r2SCAN gives Li2PbCdO4 (space group I-42m) a Bader volume averaged over Li sites of 3.0 Å³, a Bader volume averaged over Pb sites of 16.9 Å³, a Bader volume averaged over Cd sites of 16.2 Å³ and a Bader volume averaged over O sites of 15.4 Å³.
TM gives C12H14N2O2S4 (space group P21/c) a theoretical energy gap of 1.55 eV.
r2SCAN gives hexagonal Ba₅Al₅Bi (space group P6̄m2) a Ba 5p orbital occupancy per atom of 6.0, a band center ε_5p − EF of occupied Ba states of -14.49 eV, an Al 3p orbital occupancy per atom of 2.7, a Bi 6s orbital occupancy per atom of 1.8, a band center ε_6s − EF of occupied Bi states of -10.57 eV and a Bi 6p orbital occupancy per atom of 4.8.
rev-vdW-DF2 predicts that 3R-molybdenum(IV) selenide (+1% [0001] uniaxial strain) has an average volume per atom of 20.7 Å^3/atom.
r2SCAN gives YSc2N3 (space group Immm) an optical dielectric constant of 10.2, a lattice contribution to the permittivity ε_latt of 89.5, a refractive index of 3.19, an optical birefringence of 0.063, a sub-gap reflectivity R of 0.274 and a clamped-ion polarisability of 13.5 Å³ per formula unit.
r2SCAN predicts that monoclinic TaNbO₅ (space group Cc) has a ΔE_hull of 50 meV/atom, an atomisation energy per atom of 7.03 eV per atom, a ρ_calc of 6.45 g/cm³ and a formation energy with SOC of -2.939 eV per atom.
HSE06 predicts that triclinic K₂CaV₂O₇ (space group P1̄) has a theoretical smallest direct band-gap energy Eg,dir of 5.08 eV and a theoretical electronic band gap Eg with SOC included of 5.03 eV.
r2SCAN gives tetragonal NiPdPtCu (space group P4mm) a Bader volume averaged over Ni sites of 10.1 Å³, a Bader volume averaged over Pd sites of 15.4 Å³, a Bader volume averaged over Pt sites of 16.6 Å³ and a Bader volume averaged over Cu sites of 10.7 Å³.
HSE06 gives monoclinic LiCm(CO₃)₂ (space group C2/c) a theoretical energy gap of 6.21 eV.
G0W0@r2SCAN, with spin-orbit coupling where it matters, averaged at 300 K, over all directions predicts that rhombohedral ZnIn₃As₃Te (space group R3m) (start: r²SCAN, carriers: electrons) has an average electron effective mass (G0W0) of 0.06 mₑ.
r2SCAN predicts that monoclinic SrCa₄P₈ (space group C2/m) has an EFG tensor eigenvalue Vzz for Sr of 8.13 ×10²¹ V/m², a Sr quadrupolar asymmetry parameter ηQ of 0.26, a magnitude of e²qQ/h at the Sr site of 60.0 MHz and a position of the highest-frequency peak in the strontium NQR spectrum of 9.94 MHz.
HSE06+SOC predicts that electron transport in tetragonal Al₂SeS₂ (space group I4₁md) has a maximum PF/τ at room temperature of 2.5 ×10¹⁰ W/(m K² s), a maximum PF/τ at 600 K of 8.7 ×10¹⁰ W/(m K² s) and a maximum PF/τ at 900 K of 17 ×10¹⁰ W/(m K² s).
LDA predicts that monoclinic Ca₂Ge₄AsP₃ (space group Pm) has a density of states within about 0.2 eV of the Fermi energy of 0.074 states/eV per atom.
r2SCAN+U predicts that NaCr(CO3)2 (space group R-3) has a Cr 3d orbital occupancy per atom of 4.1, a Cr 3d-band center vs. VBM (occupied states) of -2.01 eV, a C 2p orbital occupancy per atom of 1.4, a C 2p-band center vs. VBM (occupied states) of -6.50 eV, an O 2p orbital occupancy per atom of 4.8 and an O 2p-band center vs. VBM (occupied states) of -3.67 eV.
HSE06+SOC predicts that p-type transport in orthorhombic YGaTe₃ (space group Ama2) has a maximum PF/τ at room temperature of 3.6 ×10¹⁰ W/(m K² s), a maximum PF/τ at 600 K of 8.1 ×10¹⁰ W/(m K² s) and a maximum PF/τ at 900 K of 13 ×10¹⁰ W/(m K² s).
r2SCAN+rVV10 gives triclinic C₈H₂₂N₈NiO₁₀ (space group P1̄) an EFG tensor eigenvalue Vzz for Ni of 1.52 ×10²¹ V/m², a Ni quadrupolar asymmetry parameter ηQ of 0.59, a magnitude of e²qQ/h at the Ni site of 5.94 MHz and a position of the highest-frequency peak in the nickel NQR spectrum of 3.14 MHz.